Computed values

YbYSn$_{4}$ in Amm2 was studied in r²SCAN, where its electron-phonon resistivity at room temperature along the direction of highest conductivity equals 19.69 μΩ·cm, its resistivity anisotropy ρ$_{max}$/ρ$_{min}$ equals 1.82, its r2SCAN electron-phonon resistivity at 77 K in the Ziman approximation equals 5.68 μΩ·cm, its r2SCAN relative temperature coefficient of the electron-phonon resistivity, d(ln ρ)/dT, at room temperature equals 0.344 % per K, its τ$_{Drude}$ (300 K, r2SCAN) equals 7.6 fs and its Drude plasma frequency calculated with r2SCAN equals 4.87 eV.
Within GGA-PBEsol, BaRuRhB$_{2}$ in I$\bar{4}$m2 is found to have an electron-phonon resistivity at room temperature along the direction of highest conductivity of 37.17 μΩ·cm, a resistivity anisotropy ρ$_{max}$/ρ$_{min}$ of 10.44, a Ziman resistivity ρ$_{e}$-ph at T = 77 K of 6.86 μΩ·cm, a temperature coefficient of the phonon-limited resistivity at room temperature of 0.40 % per K, a Drude scattering time τ at room temperature of 6.5 fs and a plasma frequency (PBEsol) of 3.76 eV.
Zr$_{6}$PdBi$_{2}$ in P$\bar{6}$2m was studied in r²SCAN, where its electron-phonon resistivity at room temperature along the direction of highest conductivity equals 22.64 μΩ·cm.